DFT results

In4AlSb3P2 (space group Cm)
functional: DFT-r2SCAN
formation enthalpy: -0.3 eV per atom

Rh5NiCu4 (space group P3m1), on the lattice of Co5NiCu4
functional: DFT-r2SCAN
D(E) averaged from about 0.2 eV below to about 0.2 eV above EF: 1.000 states/eV per atom

WCo2Ir (space group Ama2)
functional: DFT-r2SCAN
formation enthalpy: -0.1 eV per atom

tetragonal ZrMn2Pt9 (space group P4/mmm)
functional: DFT-r2SCAN
worst-axis ρ0λ: 15.5 ×10⁻¹⁶ Ω m²
spin polarization P of the electric current: 3 %

triclinic GeAsP (space group P1)
functional: r2SCAN+rVV10
in-plane effective electron mass m*e,∥: 0.66 m₀
electron effective mass mn* (density of states): 1.1 m₀
effective density of states at the conduction band edge at 300 K: 2.8e+19 per cm³
energy separation between the two lowest conduction bands: 0.52 eV
hole effective mass mp*: 0.43 m₀
effective hole mass in the layer plane: 1.2 m₀

orthorhombic CBr4N2S3 (space group Pna2_1)
functional: HISS
remark: doubtful
orientationally averaged effective hole mass (harmonic average): 2.551 m₀

AlP/ZnS heterostructure, strained to AlP (110)
functional: HSE06 + spin-orbit coupling
VBO (AlP − ZnS): 0.607 eV
theoretical energy gap of AlP: 2.25 eV
theoretical energy gap of ZnS: 3.18 eV

rhombohedral ScPd6In8 (space group R-3)
functional: DFT-r2SCAN
ħω_p: 4.04 eV
root mean square (RMS) electron velocity on the Fermi surface: 6.77 ×10⁵ m/s
figure of merit ρ0λ: 21.7 ×10⁻¹⁶ Ω m²
min. plasma freq.: 3.99 eV
maximum plasma frequency: 4.07 eV
ρλ product along the best axis: 20.9 ×10⁻¹⁶ Ω m²

triclinic SrSi7P10 (space group P1)
functional: r2SCAN shifted to the HSE06 gap
theoretical blueshift of the absorption onset from the bandgap: 0.34 eV
lowest photon energy with direct absorption coefficient α_dir ≥ 10 μm⁻¹: 2.56 eV
absorption coefficient at 589 nm from direct transitions: 4.1 per μm
ideal solar cell efficiency η (thickness L = 0.5 μm, direct absorption): 22.5 %

rhombohedral Zn3AlCrN4 (space group R3m)
functional: DFT-r2SCAN
cell volume per atom: 12 Å³/atom

Zn2SnO4(101) [Imma] [spinel (111)]/HfO2(111) [Fm-3m]
functional: r2SCAN+rVV10
shortest nearest-neighbour distance across the interface: 1.85 Å

monoclinic Ba3WO6 (space group C2/m)
functional: DFT-PBEsol
orientationally averaged effective hole mass (harmonic average): 1.786 m₀
polycrystalline shear modulus in the Voigt-Reuss-Hill approximation: 23.75 GPa
VRH Young's modulus: 66.03 GPa
ν_VRH: 0.390
polycrystalline longitudinal elastic wave velocity vl: 4.361 km/s
vt (polycrystal): 1.850 km/s

monoclinic K3AgPu2S6 (space group C2/m)
functional: r2SCAN+rVV10
E_hull: 32 meV atom⁻¹
cohesive energy: 4.18 eV per atom
D_calc: 4.95 g/cc
ΔHf (incl. SOC): -1.548 eV per atom

tetragonal RbInIBr (space group P4/mmm)
functional: r2SCAN+rVV10
CBM effective mass: 0.39 m₀

monoclinic ZrSe2S (space group P2_1/m), temperature: 600 K
functional: r2SCAN+rVV10
lattice component of thermal conductivity (κl): 3.4 W m⁻¹ K⁻¹
isotopically pure lattice thermal conductivity: 3.4 W m⁻¹ K⁻¹
lattice thermal conductivity including grain-boundary scattering (100 nm grains): 2.3 W m⁻¹ K⁻¹
phonon thermal diffusivity: 1.9 mm²/s
isochoric volumetric heat capacity: 1.77 MJ/(m³ K)
anharmonic phonon linewidth as a percentage of phonon frequency (weighted by heat capacity): 2.8

monoclinic Mg3ZnO4 (space group Cm), zinc self-interstitial (Zn_i), in the growth environment that most promotes this defect
functional: r2SCAN with HSE06 band edges
remark: further charges may be stable
ΔEf(q = +2) with the Fermi energy at the VBM: -2.14 eV
ΔEf(q = +1) with the Fermi energy at the VBM: 1.73 eV
ΔEf(q = 0) with the Fermi energy at the VBM: 6.05 eV